First-principles data

Calculations on MgSnSi4O10 (P4/ncc) with DFT-r2SCAN yield an energy above hull of 99 meV/atom, a cohesive energy of 5.99 eV/atom, a density of 3.37 g/cm³ and a formation energy with spin-orbit coupling of -2.733 eV/atom.
Calculations on RbSmTe$_2$ (R-3m, no. 166) with r²SCAN and r²SCAN+rVV10 yield an electronic permittivity of 5.95, an ionic permittivity of 6.28, a refractive index of 2.44, a birefringence of 0.393, a reflectance below the gap of 0.175 and an electronic polarisability of 22.6 Å³ per formula unit.
With r²SCAN+rVV10, we obtain for B-ended MoB$_2$(0001) (rhombohedral MoB$_2$ type) with a Na(110) overlayer a work of separation of 2.09 J/m², a work of adhesion (at most twice the metal's surface energy) of 0.53 J/m², a contact angle of 0 degrees and a spacing of 2.16 Å.
With r²SCAN+DMFT at 600 K with a fixed double counting, paramagnetic, we obtain for Lu2FeCoC2 (P42/mcm) (double counting: fixed, bands: r2scan, kelvin: 600) a paramagnet's gap by DMFT of 0.0 eV.
With r²SCAN+rVV10 shifted to the HSE06 gap, we obtain for Cs$_2$NaYAt$_6$ (Fm-3m, no. 225) an onset of direct absorption at 10 per μm of 4.00 eV, a direct absorption at 589 nm of 0.00 per μm and an efficiency of an ideal solar cell 0.5 μm thick by direct absorption of 0.4 %.
Calculations on Zr$_3$Ti$_3$Ir$_2$ (R32, no. 155) with DFT-r2SCAN yield a density of 9.367 g/cm³, a mean distance to the nearest neighbour of 2.655 Å, a lattice constant a of 7.509 Å, a lattice constant c of 8.731 Å, a mean distance from Ti to its 14 nearest neighbours of 3.028 Å and a mean distance from Zr to its 14 nearest neighbours of 3.045 Å.
With DFT-r2SCAN, we obtain for MnPdCuGa (F-43m, no. 216) a plasma frequency of 7.20 eV, a rms Fermi velocity of 8.81 ×10⁵ m/s, a resistivity times mean free path of 8.86 ×10⁻¹⁶ Ω m² and a spin polarisation of current of 45 %.
With r²SCAN+rVV10, we obtain for the IrTe$_2$–ML WSSe (Se side down) interface a unrelaxed work of separation of 0.323 J/m², a spacing of 3.448 Å, a work function of the contact of 5.098 eV and a change of vacuum level on adding the sheet of 0.335 eV.
Calculations on MoB$_2$(01−12) (rhombohedral MoB$_2$ type) with a Sb(0001) overlayer with r²SCAN+rVV10 yield a work of separation of 1.50 J/m², a work of adhesion (at most twice the metal's surface energy) of 0.60 J/m², a contact angle of 0 degrees and a spacing of 1.98 Å.
With r²SCAN+rVV10, we obtain for Ca$_3$SbP (Pnma, no. 62) (calculated at 600 K) a frequency below which heat is carried in 100 nm grains (50%) of 128 cm-1 and a frequency below which heat is carried in 100 nm grains (90%) of 246 cm-1.
With r²SCAN+SOC, we obtain for Rb$_2$C$_6$O$_4$Br$_2$·2H$_2$O (P2$_1$/c, no. 14) (remark: The undoped crystal's own electrons and holes change the coefficient by 10 μV/K or more up to 10¹⁸ per cm³ at 900 K, and the second set's often at heavier doping and lower temperature too. Those values hang on the gap, and on giving electrons and holes the same relaxation time. r2SCAN usually makes a gap too narrow. HSE06 gives these bands a gap of 2.29 eV) a undoped Seebeck coefficient (best conducting, 900 K) of 960 μV/K and a undoped Seebeck coefficient (second, 900 K) of -672 μV/K.
Calculations on Na$_3$VBr$_6$ (C2, no. 5) with r²SCAN+U+rVV10 yield a site moments (V) of 1.86 μB.
Calculations on CaZn$_2$As$_2$(10-11) covered by NiSi(011) with r²SCAN+rVV10 yield a shortest distance across of 2.38 Å and an interface dipole of 1.14 eV.
With r²SCAN+U, we obtain for Li$_2$VCl$_4$ (Cmmm, no. 65) a net moment of 0.00 μB/atom.
With RPBE, we obtain for YbCd$_6$ (I23, no. 197) an energy of formation of -0.18 eV/atom.
Calculations on LiCu$_5$As$_2$Se$_8$ (P-4, no. 81) with DFT-r2SCAN yield a theoretical band gap of 0.00 eV.
Calculations on Ag substituting for Cd (site 2 of 3) in Cd3Zn4Te7 (R3m) (1 in 9) with DFT-PBEsol (remark: doubtful) yield a net spin moment of the cell of 0.436 μB and a largest spin moment on one atom of 0.040 μB.
With DFT-r2SCAN, we obtain for Ba$_2$(O$_2$)F$_2$ (C2/m, no. 12) an energy above hull of 43 meV/atom, a cohesive energy of 5.01 eV/atom and a density of 5.06 g/cm³.
With r²SCAN+U, we obtain for MgFeTiO$_4$ (P4$_1$, no. 76) an energy of formation of -2.72 eV/atom.
With DFT-r2SCAN, we obtain for SrY2O4 (Pnma) a mean linear thermal expansion (100 K) of 5.4 ppm/K, a mean linear thermal expansion (200 K) of 8.9 ppm/K, a mean linear thermal expansion (300 K) of 10.3 ppm/K, a mean linear thermal expansion (400 K) of 10.9 ppm/K, a mean linear thermal expansion (500 K) of 11.3 ppm/K and a mean linear thermal expansion (700 K) of 11.6 ppm/K. In the lab, it shows a linear thermal expansion coefficient of 10.7 10⁻⁶/K (CaFe2O4 type, orthorhombic, ceramic, 300 to 1773 K, differential dilatometer).
With DFT-r2SCAN, we obtain for ZrPd$_3$ (P6$_3$/mmc, no. 194) a shear modulus of 69.9 GPa, a Young's modulus of 186 GPa, a Poisson ratio of 0.33, a density of 10.6 g/cm³, a hydrostatic bulk modulus of 185 GPa and a universal anisotropy index of 0.48.
With HSE06+SOC, we obtain for electrons in Cu2ZrSe3 (C2/m) a Seebeck coefficient at 600 K (doping 1e+18 per cm³) of -588 μV/K, a Seebeck coefficient at 600 K (doping 1e+19 per cm³) of -391 μV/K, a Seebeck coefficient at 600 K (doping 1e+20 per cm³) of -202 μV/K and a Seebeck coefficient at 600 K (doping 1e+21 per cm³) of -40 μV/K.
Calculations on Ba$_5$Cr$_5$O$_{14}$(10-10) (P-3m1, no. 164) (outermost layer Ba$_2$CrO$_2$, subsurface O) with DFT-r2SCAN yield a tensile surface stress averaged over directions of 0.8 N/m.
Calculations on the point defect V$_\text{In}^{×}$ in beta-InSe (indium chemical potential at its upper limit) with r²SCAN+rVV10 yield a unrelaxed formation energy of 4.00 eV.